Computed values

Formula  Space group  Functional  Unit-cell volume [Å³]  Number of atoms in the cell
TaLiTeO6  No. 2  r²SCAN  204.5  18